{"compound": "LiFeSiO4", "space_group": "Pnma", "method": "r2SCAN", "net moment [μB per formula unit]": 0.00}
{"compound": "CoPt4Zn", "space_group": "P4/mmm", "method": "r2SCAN", "net moment [μB per formula unit]": 2.86}
{"compound": "Co3Ni4Cu3", "space_group": "P3m1", "method": "r2SCAN", "remark": "doubtful; another spin order may be lower", "net moment [μB per formula unit]": 7.95}
{"compound": "Cs3VSe4", "space_group": "I-43m", "method": "r2SCAN+rVV10", "net moment [μB per formula unit]": 0.00}
{"compound": "CeIr3B", "space_group": "Pm-3m", "method": "LDA", "net moment [μB per formula unit]": 0.05}
{"compound": "TiNbCo4Ag2", "space_group": "P-4m2", "method": "PBEsol+SOC", "remark": "another spin order may be lower", "net moment [μB per formula unit]": 0.66}
{"compound": "Y2Ir2AlGe3", "space_group": "Immm", "method": "r2SCAN", "net moment [μB per formula unit]": 0.00}
{"compound": "NaCrSi3O8", "space_group": "Pc", "method": "r2SCAN", "remark": "another spin order may be lower", "net moment [μB per formula unit]": 3.00}